Computed values

formula	space group	method	result	experiment
3C-SiC	F-43m	PBEsol	high-frequency dielectric constant 7.06	electronic permittivity = 6.52 (3C, index squared extrapolated to zero photon energy, refractive index extrapolation)
YCrMoN₄	P2₁/m	r2SCAN	formation energy -0.94 eV/atom	-